First-principles data

GeGa2O4 (Ama2) was studied in HSE06+BSE, where its binding energy of the lowest direct exciton equals 0.692 eV, its energy of the lowest bright exciton equals 4.062 eV and its refractive index at 589 nm with excitons equals 2.091.